DFT results

When Rb₃UCl₆ (space group P2₁/c) is calculated with r²SCAN+U, the electron effective mass me* at 2° from c is 0.84 m0, the electron effective mass at 2° from the normal to the bc plane is 0.89 m0 and the b-axis electron effective mass is 0.90 m0. We ran HSE06 on the (100) surface of TaNbPd (space group P4/nmm) (8.2 Å film) and found that its N(E) within ~0.2 eV of EF is 0.593 states/eV per atom.